Simulation summary

* trigonal Cl6K2Pb [P-3m1]: PBEsol elastic constant C11 28.49 GPa, elastic constant C12 10.54 GPa, elastic constant C13 1.63 GPa, elastic constant C33 8.22 GPa, elastic constant C44 -4.41 GPa